triclinic Ge1 In1 O7 Sc1 Si1 in #1 was studied in DFT (PBE), where its bulk modulus equals 138 GPa.